With r2SCAN, we obtain for SrYMg2 [P4/mmm] a color coordinate L* of 74, an a* value of 5, a b* value of -5 and a C*ab of 7.

With r2SCAN, we obtain for SrAg2Ga [P6_3/mmc] a color coordinate L* of 78, an a* value of 4, a b* value of -3 and a C*ab of 5.

With r2SCAN, we obtain for YSc2AlO [P4/mmm] a color coordinate L* of 80, an a* value of 0.00, a b* value of 3 and a C*ab of 3.

With r2SCAN, we obtain for Cu7Si [Fm-3m] a color coordinate L* of 84, an a* value of 2, a b* value of 3 and a C*ab of 3.

With r2SCAN, we obtain for Sc2RhGe [P2_1/m] a color coordinate L* of 76, an a* value of 1, a b* value of 5 and a C*ab of 5.

With r2SCAN, we obtain for Pd6AgSn [P4/mmm] a color coordinate L* of 82, an a* value of 0.00, a b* value of 4 and a C*ab of 4.

With r2SCAN, we obtain for YRhZn11 [C2/m] a color coordinate L* of 81, an a* value of 3, a b* value of 3 and a C*ab of 5.

With r2SCAN, we obtain for Sc3AlO [Cmcm] a color coordinate L* of 72, an a* value of 1, a b* value of 1 and a C*ab of 1.

Calculations on NdScGe [I4/mmm] with r2SCAN yield a color coordinate L* of 74, an a* value of 3, a b* value of 2 and a C*ab of 4.

With r2SCAN, we obtain for Mg3Ag3Zn2 [Immm] a color coordinate L* of 90, an a* value of -2, a b* value of 0.00 and a C*ab of 2.

Calculations on Ti5Ru6Zn [Immm] with r2SCAN yield a color coordinate L* of 81, an a* value of -1, a b* value of -2 and a C*ab of 2.

Calculations on BaPt3AuGa [P-6m2] with r2SCAN yield a color coordinate L* of 80, an a* value of 0.00, a b* value of 5 and a C*ab of 5.

With r2SCAN, we obtain for Cu5Te6 [C2/m] a color coordinate L* of 86, an a* value of -3, a b* value of 41 and a C*ab of 41.

With r2SCAN, we obtain for Ca2Ga3Sn [Cm] a color coordinate L* of 80, an a* value of -5, a b* value of -4 and a C*ab of 7.

With r2SCAN, we obtain for CoPdAs [P4/nmm] a color coordinate L* of 75, an a* value of 2, a b* value of 3 and a C*ab of 3.

With r2SCAN, we obtain for BaAgInGe2 [I-4m2] a color coordinate L* of 76, an a* value of -2, a b* value of 0.00 and a C*ab of 2.